MgYZnGa (F-43m) by DFT-LDA → volume of the conventional unit cell (Z = 4) 299.3 Å³
YLa<sub>3</sub>O<sub>4</sub>Br<sub>2</sub>I<sub>2</sub> (I4mm) by SevenNet-l3i5+D3(BJ) (machine-learned potential) → volume of the conventional unit cell 561.3 Å³, number of formula units Z 2
AlIn<sub>2</sub>P<sub>2</sub>As (Cm) by SevenNet-l3i5+D3(BJ) (machine-learned potential) → volume of the conventional unit cell (12 atoms) 295.5 Å³
AuTcSc<sub>2</sub> (Fm-3m) by DFT-LDA → volume of the conventional unit cell (16 atoms) 267.5 Å³, volume per atom 16.72 Å³
HoH3O3 (P63/m) by PET-OMat-S (machine-learned potential) → volume of the conventional unit cell (14 atoms) 121.3 Å³
B2 GaRh (Pm-3m) by GGA-PBEsol → volume of the conventional unit cell (Z = 1) 26.85 Å³, volume per atom 13.43 Å³
BaZrSeS2 (P4/mbm) by r2SCAN+rVV10 → volume of the conventional unit cell 257.8 Å³, number of formula units Z 2
PdTeO<sub>3</sub> (P2<sub>1</sub>/m) by r2SCAN+rVV10 → volume of the conventional unit cell 151.3 Å³, number of atoms in the cell 10
caesium iodate (R3m) by PET-OMat-S (machine-learned potential) → volume of the conventional unit cell (hexagonal axes) 329.1 Å³, number of atoms in the cell 15
SC16 gallium monoarsenide (Pa-3) by PET-OMat-S (machine-learned potential) → volume of the conventional unit cell 351.0 Å³, number of atoms in the cell 16
chalcopyrite silver aluminum disulfide by r2SCAN+rVV10 → volume of the conventional unit cell 335.4 Å³, number of formula units Z 4
ZrAg<sub>2</sub>Sr<sub>2</sub>Se<sub>4</sub>S (Cm) by r²SCAN → volume of the conventional unit cell 498.8 Å³, number of formula units Z 2, volume per atom 24.94 Å³
Gd2CuMnO6 (P21/c) by r²SCAN → volume of the conventional unit cell (20 atoms) 223.0 Å³
GaScBr<sub>6</sub> (Fm-3m) by HSE → volume of the conventional unit cell 1109 Å³, number of formula units Z 4
K3Na5S4 (P-43m) by GGA-PBEsol → volume of the conventional unit cell 322.7 Å³, number of formula units Z 1
B2 AlIr (Pm-3m) by r²SCAN → volume of the conventional unit cell (Z = 1) 26.81 Å³, volume per atom 13.40 Å³